Computed values

We ran DFT (PBEsol) on Fr<sub>2</sub>PdAs (Amm2) and found that its conventional cell volume is 587.7 Å³ and its number of formula units Z is 4.
We ran r2SCAN-L on HfZrMo<sub>3</sub>Cr (R3m) and found that its conventional cell volume (hexagonal axes) is 312.4 Å³, its number of formula units Z is 3 and its volume per atom is 17.36 Å³.
We ran DFT (r2SCAN) on Cs<sub>3</sub>Sr<sub>2</sub>CeO<sub>6</sub> (C2/m) and found that its conventional cell volume (Z = 2) is 492.2 Å³.
We ran DFT (r2SCAN) on Y<sub>3</sub>NiAl<sub>3</sub>Ge<sub>2</sub> (P-62m) and found that its conventional cell volume is 173.4 Å³ and its number of formula units Z is 1.
We ran AM05 on GaN and found that its conventional cell volume (Z = 2) is 45.37 Å³.
When Cd<sub>3</sub>B<sub>2</sub>O<sub>4</sub>F<sub>4</sub> (C2) is calculated with r2SCAN+rVV10, the conventional cell volume (26 atoms) is 304.7 Å³.
We ran optB88-vdW on Ti<sub>2</sub>VCu (P4<sub>2</sub>/mmc) and found that its conventional cell volume (8 atoms) is 115.6 Å³ and its volume per atom is 14.45 Å³.
When Ga<sub>6</sub>TeSe<sub>2</sub>S<sub>3</sub> (P3m1) is calculated with DFT (LDA), the conventional cell volume (12 atoms) is 271.9 Å³.
When S (P3<sub>2</sub>21) is calculated with SevenNet-0 (machine-learned potential) (remark: doubtful: it relaxed to a cell whose proportions differ from the given one's by over 8%), the conventional cell volume is 96.05 Å³ and the number of atoms in the cell is 3.
We ran HISS+SOC on RbF<sub>2</sub> (I4/mmm) and found that its conventional cell volume is 114.6 Å³ and its number of atoms in the cell is 6.
When Na<sub>2</sub>BrCl (P4/mmm) is calculated with DFT (LDA), the conventional cell volume is 91.05 Å³, the number of formula units Z is 1 and the volume per atom is 22.76 Å³.
When TaTiNb<sub>2</sub>Zn<sub>12</sub> (I4/mmm) is calculated with SevenNet-0 (machine-learned potential), the conventional cell volume is 488.5 Å³, the number of formula units Z is 2 and the volume per atom is 15.27 Å³.
We ran DFT (PBE) on T′-phase La<sub>2</sub>CuO<sub>4</sub> and found that its conventional cell volume is 204.5 Å³, its number of formula units Z is 2 and its volume per atom is 14.61 Å³.
We ran DFT (r2SCAN) on Ca2LaRuO6 (Pc) and found that its conventional cell volume is 264.6 Å³ and its number of formula units Z is 2.
We ran DFT (r2SCAN) on Hf<sub>7</sub>Ni<sub>6</sub> (R-3m) and found that its conventional cell volume (hexagonal axes) is 622.5 Å³ and its number of formula units Z is 3.
We ran PET-OMat-S (machine-learned potential) on MnFe2Pd4Ni5 (Pmmm) and found that its conventional cell volume is 154.0 Å³ and its number of atoms in the cell is 12.
When Rh2AgGa2 (P4/mbm) is calculated with PET-MAD-S 1.6 (machine-learned potential), the conventional cell volume (Z = 2) is 146.6 Å³ and the volume per atom is 14.66 Å³.
We ran PBEsol+D3(BJ) on BiSeO (I4/mmm) and found that its conventional cell volume (Z = 4) is 235.3 Å³.
We ran DFT (r2SCAN) on CaInN (P4/nmm) and found that its conventional cell volume is 109.6 Å³ and its number of atoms in the cell is 6.
When inverse Heusler Mn<sub>2</sub>CoAl is calculated with MACE-MPA-0 (machine-learned potential), the conventional cell volume (Z = 4) is 187.3 Å³.
We ran DFT (r2SCAN) on CuBSSe (Cc) and found that its conventional cell volume is 246.6 Å³ and its number of atoms in the cell is 16.
We ran DFT (PBEsol) on Ti2In2N (R-3m) and found that its conventional cell volume (hexagonal axes) is 242.0 Å³ and its number of formula units Z is 3.
We ran DFT (r2SCAN) on Rh<sub>5</sub>GeB<sub>2</sub> (Immm) and found that its conventional cell volume (Z = 2) is 197.8 Å³ and its volume per atom is 12.36 Å³.
When NbN (P6<sub>3</sub>mc) is calculated with MS2, the conventional cell volume is 51.98 Å³ and the number of atoms in the cell is 4.
We ran DFT (LDA) on B2 NiAl and found that its conventional cell volume is 22.49 Å³ and its number of atoms in the cell is 2.
When KNaCaSn (F-43m) is calculated with B1WC, the conventional cell volume is 481.9 Å³ and the number of formula units Z is 4.
When NbCoSi (Pnma) is calculated with DFT (PBEsol), the conventional cell volume is 156.4 Å³ and the number of formula units Z is 4.
We ran GFN1-xTB (tight binding) on InGa4AlN6 (Cm) and found that its conventional cell volume (24 atoms) is 323.8 Å³.
We ran DFT (PBEsol) on TiSi<sub>2</sub>C<sub>3</sub> (P3m1) and found that its conventional cell volume is 67.01 Å³, its number of formula units Z is 1 and its volume per atom is 11.17 Å³.
We ran r2SCAN+rVV10 on Ga<sub>3</sub>GeSbAs<sub>2</sub> (Imm2) and found that its conventional cell volume (Z = 4) is 676.8 Å³.
When AgCuSiTe<sub>3</sub> (Cc) is calculated with r2SCANh, the conventional cell volume is 672.5 Å³ and the number of atoms in the cell is 24.
We ran r2SCAN+SOC on KBiO<sub>2</sub> (R-3m) and found that its conventional cell volume (hexagonal axes) is 209.4 Å³ and its number of formula units Z is 3.